YCrC2 in No. 194
functional: DFT (r2SCAN)
remark: metallic, and in good metals electrons carry most of the heat
bulk over shear modulus: 1.32
longitudinal sound speed: 7.47 km/s
transverse sound speed: 4.59 km/s
mean sound speed: 5.06 km/s
Debye temperature: 659 K
minimum lattice thermal conductivity: 1.8 W/(m K)

La2Pt6Ge in No. 12
functional: DFT (r2SCAN)
remark: metallic, and in good metals electrons carry most of the heat
bulk over shear modulus: 3.27
longitudinal sound speed: 3.89 km/s
transverse sound speed: 1.81 km/s
mean sound speed: 2.04 km/s
Debye temperature: 227 K
minimum lattice thermal conductivity: 0.59 W/(m K)

C9H14CdKN3O10 in No. 2
functional: r2SCAN+rVV10
bulk over shear modulus: 2.66
longitudinal sound speed: 4.33 km/s
transverse sound speed: 2.16 km/s
mean sound speed: 2.43 km/s
Debye temperature: 342 K
minimum lattice thermal conductivity: 1.1 W/(m K)

AgCdGaTe3 in Cm
functional: r2SCAN+rVV10
bulk over shear modulus: 3.07
longitudinal sound speed: 3.35 km/s
transverse sound speed: 1.60 km/s
mean sound speed: 1.80 km/s
Debye temperature: 169 K
minimum lattice thermal conductivity: 0.36 W/(m K)

Ba2Zn2Sb3 in No. 12
functional: r2SCAN+rVV10
bulk over shear modulus: 1.60
longitudinal sound speed: 3.61 km/s
transverse sound speed: 2.11 km/s
mean sound speed: 2.34 km/s
Debye temperature: 221 K
minimum lattice thermal conductivity: 0.44 W/(m K)

Ta2V3Cr in No. 166
functional: DFT (r2SCAN)
remark: metallic, and in good metals electrons carry most of the heat
bulk over shear modulus: 2.62
longitudinal sound speed: 5.62 km/s
transverse sound speed: 2.83 km/s
mean sound speed: 3.17 km/s
Debye temperature: 386 K
minimum lattice thermal conductivity: 1.0 W/(m K)

Ag3NbTe2S2 in No. 35
functional: r2SCAN+rVV10
bulk over shear modulus: 2.20
longitudinal sound speed: 2.84 km/s
transverse sound speed: 1.51 km/s
mean sound speed: 1.69 km/s
Debye temperature: 164 K
minimum lattice thermal conductivity: 0.35 W/(m K)

ordered TaGa1.5Al0.5 in No. 12
functional: DFT (r2SCAN)
remark: metallic, and in good metals electrons carry most of the heat
bulk over shear modulus: 2.29
longitudinal sound speed: 4.59 km/s
transverse sound speed: 2.41 km/s
mean sound speed: 2.69 km/s
Debye temperature: 312 K
minimum lattice thermal conductivity: 0.79 W/(m K)

MgFeAlO4 in No. 91
functional: r2SCAN+U
bulk over shear modulus: 2.04
longitudinal sound speed: 8.92 km/s
transverse sound speed: 4.86 km/s
mean sound speed: 5.42 km/s
Debye temperature: 752 K
minimum lattice thermal conductivity: 2.3 W/(m K)
measured: MgFeAlO4 (spinel, Fd-3m): Debye temperature = 500 K

Ta3Nb2W3 in No. 71
functional: DFT (r2SCAN)
remark: metallic, and in good metals electrons carry most of the heat
bulk over shear modulus: 3.66
longitudinal sound speed: 4.51 km/s
transverse sound speed: 2.02 km/s
mean sound speed: 2.28 km/s
Debye temperature: 263 K
minimum lattice thermal conductivity: 0.72 W/(m K)

RbLaTiO4 in P4/nmm
functional: DFT (r2SCAN)
bulk over shear modulus: 2.03
longitudinal sound speed: 5.21 km/s
transverse sound speed: 2.84 km/s
mean sound speed: 3.17 km/s
Debye temperature: 384 K
minimum lattice thermal conductivity: 1.0 W/(m K)

HfMn6Si6 in No. 191
functional: DFT (r2SCAN)
remark: metallic, and in good metals electrons carry most of the heat
bulk over shear modulus: 1.33
longitudinal sound speed: 7.27 km/s
transverse sound speed: 4.46 km/s
mean sound speed: 4.92 km/s
Debye temperature: 625 K
minimum lattice thermal conductivity: 1.6 W/(m K)